{"compound": "tetragonal lead titanate", "space_group": "P4mm", "system": "shear strain of +0.75% between the [001] and [100] directions", "method": "DD-RSH-CAM", "calculated electronic band gap [eV]": 3.84}